Computed values

DFT-PBE predicts that Zr2V3N5 (R-3m) has a cell volume V (hexagonal axes, 30 atoms) of 302.7 Å³ and a volume per atom of 10.09 Å³.
r2SCANh gives 1T-zirconium disulfide a cell volume V (Z = 1) of 71.94 Å³.
DFT-r2SCAN predicts that rhombohedral thallium strontium lead bromide (Tl2SrPbBr6) (#146) has a cell volume V (hexagonal axes, 30 atoms) of 1170 Å³ and a volume per atom of 39.00 Å³.
GFN1-xTB (tight binding) gives bcc platinum a cell volume V of 34.34 Å³, a number of atoms in the cell of 2 and a volume per atom of 17.17 Å³.
DFT-PBEsol predicts that orthorhombic barium calcium titanium oxide (BaCaTi2O6) (#25) has a cell volume V of 120.8 Å³ and a number of atoms in the cell of 10.
DFT-r2SCAN gives triclinic Cr1 O12 Te1 W2 (#1) a cell volume V (Z = 1) of 193.8 Å³.
HSE06+D3(BJ) predicts that triclinic indium selenide (InSe3) (#1) has a cell volume V of 218.8 Å³, a number of atoms in the cell of 8 and a volume per atom of 27.35 Å³.
PET-OMAD-S (machine-learned potential) gives Al5N4As (I-4m2) a cell volume V (Z = 2) of 246.7 Å³.
EAM (force field) predicts that tetragonal intermetallic Ti4PtAl5 (#123) (remark: doubtful: it relaxed to a cell whose proportions differ from the given one's by over 8%) has a cell volume V (Z = 1) of 168.8 Å³ and a volume per atom of 16.88 Å³.
DFT-r2SCAN gives K3Al2GaSb3H3 (Cm) a cell volume V of 623.4 Å³, a number of formula units Z of 2 and a volume per atom of 25.97 Å³.
DFT-HSE06 predicts that Cs2KMoBr6 (Fm-3m) has a cell volume V of 1518 Å³, a number of formula units Z of 4 and a volume per atom of 37.96 Å³.
N12 predicts that monoclinic titanium carbide (Ti6C5) (#12) has a cell volume V of 233.5 Å³ and a number of atoms in the cell of 22.